Computed values

Calculations on tetragonal KCoO2 [P4/nmm] with r²SCAN yield a unit cell volume of 113.4 Å³, a number of atoms in the cell of 8 and a volume per atom of 14.17 Å³.
Calculations on C4H4N6O5 [P21/c] with HSE06+D3 yield a unit-cell volume of 738.9 Å³, a number of formula units Z of 4 and a volume per atom of 9.723 Å³.
With rVV10, we obtain for trigonal SbS [P-3m1] a unit-cell volume of 317.0 Å³ and a number of formula units Z of 6.
With HSE06, we obtain for tetragonal AlNb2Ru3 [P4/mmm] a unit cell volume of 88.55 Å³ and a number of formula units Z of 1.